monoclinic Ca8Sn2Ge (C2/m) was studied in DFT (r2SCAN), where its calculated VBM–CBM gap equals 0.00 eV.
KY(SO4)2 (P-3) was studied in DFT (r2SCAN), where its calculated VBM–CBM gap equals 6.43 eV.